{"formula": "SrMgPd", "sg": "Pnma", "xc": "r2SCAN", "energy above hull (E_hull) [meV/atom]": 0.0, "cohesive energy of the solid [eV atom⁻¹]": 3.07, "electronic DOS g(E_F) [per eV per atom]": 0.40, "γ_bare [mJ/(mol K²)]": 2.82, "density ρ [g/cc]": 4.84}
{"formula": "Ag2Au2Sb", "sg": "P4/mbm, No. 127", "xc": "r2SCAN", "energy above hull (E_hull) [meV/atom]": 98, "cohesive energy of the solid [eV atom⁻¹]": 3.00, "electronic DOS g(E_F) [per eV per atom]": 0.33, "γ_bare [mJ/(mol K²)]": 3.85, "density ρ [g/cc]": 12.28, "SOC-corrected formation energy [eV atom⁻¹]": 0.034}
{"formula": "Mg2NiAl3", "sg": "P6_3/mmc, No. 194", "xc": "r2SCAN", "energy above hull (E_hull) [meV/atom]": 23, "cohesive energy of the solid [eV atom⁻¹]": 3.40, "electronic DOS g(E_F) [per eV per atom]": 0.29, "γ_bare [mJ/(mol K²)]": 4.14, "density ρ [g/cc]": 3.22}
{"formula": "CaZnPb", "sg": "P6_3/mmc, No. 194", "xc": "r2SCAN", "energy above hull (E_hull) [meV/atom]": 45, "cohesive energy of the solid [eV atom⁻¹]": 2.57, "electronic DOS g(E_F) [per eV per atom]": 0.08, "γ_bare [mJ/(mol K²)]": 0.54, "density ρ [g/cc]": 6.62, "SOC-corrected formation energy [eV atom⁻¹]": -0.460}
{"formula": "Cu15Zn4Ge", "sg": "P4/mmm", "xc": "r2SCAN", "energy above hull (E_hull) [meV/atom]": 7, "cohesive energy of the solid [eV atom⁻¹]": 3.46, "electronic DOS g(E_F) [per eV per atom]": 0.29, "γ_bare [mJ/(mol K²)]": 13.8, "density ρ [g/cc]": 8.91}
{"formula": "CuAl2Se4", "sg": "I-42m, No. 121", "xc": "r2SCAN", "energy above hull (E_hull) [meV/atom]": 40, "cohesive energy of the solid [eV atom⁻¹]": 3.78, "electronic DOS g(E_F) [per eV per atom]": 0.59, "γ_bare [mJ/(mol K²)]": 9.80, "density ρ [g/cc]": 4.40}
{"formula": "B19 MoRh", "sg": "Pmma, No. 51", "xc": "r2SCAN", "energy above hull (E_hull) [meV/atom]": 0.0, "cohesive energy of the solid [eV atom⁻¹]": 5.73, "electronic DOS g(E_F) [per eV per atom]": 0.74, "γ_bare [mJ/(mol K²)]": 3.50, "density ρ [g/cc]": 11.4}
{"formula": "Ag2ReCl7", "sg": "C2/c", "xc": "r²SCAN+rVV10", "energy above hull (E_hull) [meV/atom]": 61, "cohesive energy of the solid [eV atom⁻¹]": 3.08, "electronic DOS g(E_F) [per eV per atom]": 0.30, "γ_bare [mJ/(mol K²)]": 7.0, "density ρ [g/cc]": 4.19, "SOC-corrected formation energy [eV atom⁻¹]": -0.725}
{"formula": "Th2Au3Ga", "sg": "Pmm2, No. 25", "xc": "r2SCAN", "energy above hull (E_hull) [meV/atom]": 9, "cohesive energy of the solid [eV atom⁻¹]": 4.93, "electronic DOS g(E_F) [per eV per atom]": 0.58, "γ_bare [mJ/(mol K²)]": 8.28, "density ρ [g/cc]": 13.73, "SOC-corrected formation energy [eV atom⁻¹]": -0.803}
{"formula": "EuFe2P2", "sg": "I4/mmm, No. 139", "xc": "r2SCAN", "energy above hull (E_hull) [meV/atom]": 0.0, "cohesive energy of the solid [eV atom⁻¹]": 4.48, "electronic DOS g(E_F) [per eV per atom]": 0.25, "γ_bare [mJ/(mol K²)]": 3.00, "density ρ [g/cc]": 6.52}
{"formula": "Sc5Ti5Sn6", "sg": "Amm2, No. 38", "xc": "r2SCAN", "energy above hull (E_hull) [meV/atom]": 6, "cohesive energy of the solid [eV atom⁻¹]": 4.54, "electronic DOS g(E_F) [per eV per atom]": 0.50, "γ_bare [mJ/(mol K²)]": 18.7, "density ρ [g/cc]": 5.79, "SOC-corrected formation energy [eV atom⁻¹]": -0.597}
{"formula": "TaPtAl", "sg": "I4mm", "xc": "r2SCAN", "energy above hull (E_hull) [meV/atom]": 77, "cohesive energy of the solid [eV atom⁻¹]": 6.47, "electronic DOS g(E_F) [per eV per atom]": 0.34, "γ_bare [mJ/(mol K²)]": 2.43, "density ρ [g/cc]": 14.39, "SOC-corrected formation energy [eV atom⁻¹]": -0.713}